Within G₀W₀@HSE06, LiHfIrSn [F-43m] (start: HSE06) is found to have a smallest direct quasiparticle gap from G0W0 on top of HSE06 of 2.72 eV and a smallest vertical gap relative to the band gap E$_{g}$, both from HSE06-based G₀W₀ of 0.45 eV. Within DFT-LDA, strontium palladium sulfide (Sr$_{2}$PdS$_{3}$) [Immm] is found to have a mean density of states in a window of roughly ±0.2 eV centred on E$_{F}$ of 0.428 states/eV per atom. AlSbO4 [I41md] was studied in r²SCAN, where its density ρ equals 5.76 g/cm³, its E$_{compound}$ − E$_{competing}$ phases equals -110 meV/atom and its energy of cohesion equals 5.23 eV atom⁻¹. lithium cobalt fluoride (LiCo$_{2}$F$_{5}$) [I4$_{1}$/amd] was studied in r2SCAN+U, where its largest local moment equals 2.63 Bohr magnetons, its μ$_{0M}$ equals 0.00 T and its energy by which FM order is favored over the best competing order equals -4 meV per magnetic atom.